monoclinic Sr3MoO6 (#14), hole carriers | HSE06 + spin-orbit coupling (remark: The holes are so heavy that they may hop rather than move in bands, which the calculation assumes) | highest power factor over relaxation time (300 K): 16 ×10¹⁰ W/(m K² s) | highest power factor over relaxation time (600 K): 18 ×10¹⁰ W/(m K² s) | highest power factor over relaxation time (900 K): 17 ×10¹⁰ W/(m K² s)
cubic PtSbAs (#198), neutral As_Pt defect, periodic cell with 48 atoms | GGA-PBEsol | theoretical gap between filled and empty levels: 0.000 eV
orthorhombic Ru2AuAl3 (#65) | r2SCAN meta-GGA | elastic constant (C11): 353 GPa | elastic constant (C12): 122 GPa | elastic constant (C13): 134 GPa | elastic constant (C22): 325 GPa | elastic constant (C23): 135 GPa | elastic constant (C33): 335 GPa
Rb3InPu3S8 (R-3m) | r2SCAN+rVV10 | states at the Fermi level: 0.55 per eV per atom